First-principles data

r2SCAN+rVV10 gives a randomly substituted solid solution of Pb₀.₆₃₃Cu₀.₃₆₇S in Fm3̄m (remark: The cell didn't keep the structure that is given, since its atoms moved up to 2.2 Å from their sites and it was strained by 5%, so its values are those of a distorted form) a mean bond length d_av(Pb–S) of 2.99 Å and a mean bond length d_av(Cu–S) of 2.86 Å.
r2SCAN meta-GGA predicts that a randomly substituted solid solution of Ga₁.₂₅Rh₀.₇₅Se₃ in Cc (remark: The cell didn't keep the structure that is given, since its atoms moved up to 0.9 Å from their sites, so its values are those of a distorted form) has a mean bond length d_av(Ga–Se) of 2.43 Å and a mean bond length d_av(Rh–Se) of 2.41 Å.
r2SCAN+U gives a random alloy of Sr2Cr0.75Al0.25TaO6 in Fm-3m (remark: The cell didn't keep the structure that is given, since the atoms of one kind of site moved 0.18 Å together, so its values are those of a distorted form) a mean bond length d_av(Cr–O) of 1.98 Å and a mean bond length d_av(Al–O) of 1.93 Å.